We ran the learned potential PET-MAD (on structures that it relaxed and DFT didn't) on Na2CaCl4 (space group Imma) (ion: Na, by: vacancy) and found that its activation energy for Na vacancy hopping (machine-learned force field) is 0.30 eV and its MLIP migration energy for three-dimensional vacancy-mediated Na diffusion is 0.48 eV.